First-principles data

With r²SCAN, we obtain for SrPd12B6 (space group R-3m) a unit-cell volume (hexagonal axes) of 774.1 Å³ and a number of atoms in the cell of 57.